{"formula": "alpha-CaB4O7", "xc": "HSE06+D3", "conventional cell volume [Å³]": 932.2, "number of atoms in the cell": 96}
{"formula": "CrB-type NbB", "xc": "r²SCAN-L", "conventional cell volume (Z = 4) [Å³]": 91.41}
{"formula": "NaBiTi2O6", "sg": "R3", "xc": "SevenNet-0 (machine-learned potential)", "conventional cell volume (hexagonal axes) [Å³]": 364.9, "number of formula units Z": 3}
{"formula": "Ga15MoSe40", "sg": "P1", "xc": "r²SCAN+rVV10", "conventional cell volume [Å³]": 1436, "number of atoms in the cell": 56}